formula & symmetry & system & theory & remark & result & observed \\
\hline
MgZn$_{2}$Br$_{6}$ & C2/c, No. 15 & - & r2SCAN+rVV10 & - & E above hull 34 meV atom⁻¹; crystal binding energy relative to isolated atoms 2.77 eV per atom; calculated density 4.32 g/cm^3 & - \\
As$_{5}$Te$_{7}$I & Cm, No. 8 & - & r2SCAN+rVV10 & - & K$_{0}$ 22 GPa & - \\
BiGaSeO$_{6}$ & P$\bar{3}$1c, No. 163 & at 600 K & DFT (r2SCAN) & - & κ$_{L}$ along a 3.0 W m-1 K-1; κ$_{lat}$ (b axis) 3.0 W m-1 K-1; LTC along the c-axis 2.4 W m-1 K-1 & - \\
Sr2Pd3CuGe4 & P-4m2 & - & DFT (r2SCAN) & - & ρ (I ∥ a) at 300 K 35 μΩ·cm; ρ (I ∥ c) at 300 K 33 μΩ·cm & - \\
BeS (beryllium monosulfide) & P4$_{2}$/mnm, No. 136 & - & r2SCAN shifted to the HSE06 gap & - & direct absorption onset at α = 1 μm⁻¹ 5.71 eV; computed optical absorption onset relative to E$_{g}$ 1.42 eV; direct absorption onset at α = 10 μm⁻¹ 6.44 eV; α$_{dir}$(589 nm) 0.00 per μm; maximum theoretical PV efficiency for a 0.5-micrometer-thick absorber (direct absorption only) 0.0 % & - \\
Cs4Au2AsP & Amm2 & -2.4% uniaxial strain along [100] & GLLB-SC & - & hole effective mass (harmonic mean over directions) 1.240 m_0 & - \\
CaNi$_{6}$P$_{4}$ & P$\bar{6}$m2, No. 187 & - & DFT (r2SCAN) & - & Fermi-level DOS projected onto Ca 3d orbitals (per eV per Ca atom) 0.20; Fermi-level DOS projected onto Ni 3d orbitals (per eV per Ni atom) 0.54; Fermi-level DOS projected onto P 3p orbitals (per eV per P atom) 0.34 & - \\
CuTiPSe5 & P-1 & interstitial Se, in the growth that favours it most & r2SCAN+rVV10 with HSE06 band edges & - & formation energy (charge +2, Fermi level at VBM) 0.72 eV; formation energy (charge +1, Fermi level at VBM) 0.98 eV; formation energy (charge 0, Fermi level at VBM) 1.35 eV & - \\
V$_{2}$O$_{5}$ (divanadium pentoxide) & C2/m, No. 12 & - & r2SCAN and r2SCAN+rVV10 & - & high-frequency dielectric constant 5.29; phonon contribution to the static permittivity 12.2; index of refraction (n) 2.30; birefringence Δn 0.485; reflectance in the transparent region below the gap 0.155; electronic polarizability 12.1 Å³ per formula unit & V2O5 (Pmmn): electronic permittivity = 4, refractive index = 2.42 \\
Ca$_{3}$Hg (011) & Pnma, No. 62 & - & DFT (r2SCAN) & - & E$_{surf}$ 0.59 J m⁻² & - \\
GaSb/In0.8125Ga0.1875As0.8125Sb0.1875 on GaSb(001) & - & - & HSE06+SOC & - & conduction-band offset (In$_{0.8125}$Ga$_{0.1875}$As$_{0.8125}$Sb$_{0.1875}$ minus GaSb) -0.846 eV; valence-band offset (GaSb minus In$_{0.8125}$Ga$_{0.1875}$As$_{0.8125}$Sb$_{0.1875}$) 0.404 eV; computed band gap E$_{g}$ of GaSb 0.589 eV; computed band gap E$_{g}$ of In$_{0.8125}$Ga$_{0.1875}$As$_{0.8125}$Sb$_{0.1875}$ 0.148 eV & - \\
Ba2InTaO6 & Fm-3m & neutral Ba vacancy, Ba-rich & DFT (r2SCAN) & - & defect formation energy 9.77 eV & - \\
spinel mercury chromium selenide & - & - & DFT (r2SCAN) & - & E$_{f}$ -0.71 eV per atom & - \\
MgAg2SiSSe3 & Cm & - & HLE17 & - & average electron effective mass 0.25 m_0 & - \\
K$_{3}$Hg(NO$_{2}$)$_{4}$(NO$_{3}$) & Pnma, No. 62 & - & DFT (r2SCAN) & - & electron occupation of the 3p subshell per potassium atom 6.0; DOS-weighted average of E − E$_{VBM}$ over occupied K 3p states -12.11 eV; electron occupation of the 5d subshell per mercury atom 10; DOS-weighted average of E − E$_{VBM}$ over occupied Hg 5d states -4.87 eV; electron occupation of the 2p subshell per nitrogen atom 2.3; DOS-weighted average of E − E$_{VBM}$ over occupied N 2p states -6.53 eV & - \\
FrRbAg$_{2}$Te$_{2}$ & P$\bar{3}$m1, No. 164 & - & r2SCAN+rVV10 & - & E above hull 0.0 meV atom⁻¹; calculated density 6.05 g/cm^3; E$_{form}$ (SOC) -0.733 eV per atom & - \\
TaCu & P4/mmm, No. 123 & - & hybrid DFT (HSE06) & - & atomic volume 15.0 Å3/atom & - \\
VMnRuAl & F$\bar{4}$3m, No. 216 & - & DFT (r2SCAN) & - & volume-normalised absorption cross-section of a small spherical particle in water over 400–700 nm 8.7 μm²/μm³; volume-normalised absorption cross-section of a small spherical particle in water over 700–1350 nm 3.2 μm²/μm³ & - \\
ErAl & Pbcm, No. 57 & - & DFT (r2SCAN) & - & ε″ (interband, 0.5 eV) 68; ε″ (interband, 0.75 eV) 48; ε″ (interband, 1 eV) 42; ε″ (interband, 1.25 eV) 31; ε″ (interband, 1.5 eV) 31; ε″ (interband, 2 eV) 19 & - \\
CuMg$_{2}$AlSe$_{4}$ & I$\bar{4}$2m, No. 121 & $\mathrm{N_{Se}}$, in the growth that favours it most & r2SCAN with HSE06 band edges & further charges may be stable & defect formation energy at mid-gap 2.22 eV & - \\
Nd$_{7}$Cu$_{8}$O$_{16}$ & I4/mmm, No. 139 & - & DFT (r2SCAN) & - & K$_{0}$ 143 GPa & - \\
Na$_{3}$PaNp$_{2}$Te$_{6}$ & C2/m, No. 12 & - & r2SCAN+rVV10 & - & atomic volume 32.3 Å3/atom & - \\
LiHgBr3 & Cmc21 & - & r2SCAN+rVV10 & - & (V$_{xx}$ − V$_{yy}$)/V$_{zz}$ at the Li site 0.82 & - \\
Ba$_{2}$SrSnN & P4/mmm, No. 123 & - & r2SCAN+rVV10 & - & N NQCC (absolute value) 1.35 MHz; highest pure quadrupole resonance frequency of nitrogen 1.18 MHz & - \\
Li$_{2}$CdPb & Fm$\bar{3}$m, No. 225 & - & DFT (r2SCAN) & - & Fermi-level DOS projected onto Cd 4d orbitals (per eV per Cd atom) 0.010; Fermi-level DOS projected onto Pb 6s orbitals (per eV per Pb atom) 0.026; Fermi-level DOS projected onto Pb 6p orbitals (per eV per Pb atom) 0.81 & - \\
Sm$_{2}$NiGa$_{9}$Ge$_{2}$ & P4/nmm, No. 129 & - & DFT (r2SCAN) & - & ε″ (interband, 3 eV) 21; ε″ (interband, 5 eV) 6.9 & - \\
Ba$_{3}$Au$_{4}$Bi$_{4}$ & Immm, No. 71 & - & r2SCAN+rVV10 & - & shortest Au–Bi bond length 2.78 Å; shortest Ba–Au bond length 3.57 Å & - \\
NiPtCuGa & Pmmm & - & DFT (r2SCAN) & - & electron-phonon coupling strength 0.16; percentage of the electron-phonon coupling constant λ from the three lowest branches 45 %; superconducting critical temperature T$_{c}$ 0.00 K; T$_{c}$^aniso 0.00 K; electronic heat capacity coefficient renormalised by electron-phonon coupling 3.0 mJ/(K² mol of formula units); total DOS at the Fermi level (both spins) 0.28 per eV per atom & - \\
YCuBN & P4/nmm & - & DFT (r2SCAN) & - & hyperbolic bandwidth 0.00 eV; mean interband ε″ (800–2500 nm) 16 & - \\
ZrO$_{2}$ (zirconium(IV) oxide) & Pca2$_{1}$, No. 29 & $\mathrm{Va_{Zr}}^{0}$, Zr-rich & DFT (r2SCAN) & - & ΔE$_{f}$ without atomic relaxation 18.58 eV; ΔM$_{net}$ 2 μB & - \\
CsSc$_{4}$GeS$_{4}$ & R$\bar{3}$m, No. 166 & - & DFT (r2SCAN) & - & K$_{0}$ 69 GPa & - \\
C$_{13}$H$_{19}$N$_{3}$O$_{2}$ & P2$_{1}$, No. 4 & - & r2SCAN+rVV10 & - & electron mass parallel to the b-axis 11 m_0; electron mass 3° off the a-axis 26 m_0 & - \\